DFT results

With r2SCAN, we obtain for Cu₂O₆Sm₃ (I4/mmm) a smallest principal plasma frequency ħω_p of 0.01 eV, an intermediate-to-maximum principal plasma frequency ratio of 1, a solar absorptance of a flat surface of 69 %, a luminous transmittance in daylight (10 nm film) of 91 %, a plasmonic quality factor −ε_1/ε_2 at 633 nm of 0.00 and a reflectance R at λ = 633 nm of 9 %.
With r2SCAN, we obtain for FeLa₆Sn₂ (P-62m) (wavelength: 633, thickness: 10) a smallest principal plasma frequency ħω_p of 1.16 eV, an intermediate-to-maximum principal plasma frequency ratio of 0.53, a reflectance R at λ = 633 nm of 56 %, a plasmonic quality factor −ε_1/ε_2 at 633 nm of 0.08, a L* of 79 and a color coordinate a* of 2.
Calculations on Cs6AuCd (Amm2) with r2SCAN yield a smallest principal plasma frequency ħω_p of 1.11 eV, an intermediate-to-maximum principal plasma frequency ratio of 0.53, a solar absorptance of a flat surface of 58 %, a plasmonic quality factor −ε_1/ε_2 at 1550 nm of 0.94, a reflectance R at λ = 1550 nm of 70 % and a polarization-dependent reflectance difference (1550 nm) of 8 points.
With r2SCAN, we obtain for W5O14 (Cmmm) a smallest principal plasma frequency ħω_p of 0.58 eV, an intermediate-to-maximum principal plasma frequency ratio of 0.82, a solar absorptance of a flat surface of 58 %, a luminous transmittance in daylight (200 nm film) of 59 %, a plasmonic quality factor −ε_1/ε_2 at 555 nm of 0.00 and a reflectance R at λ = 555 nm of 3 %.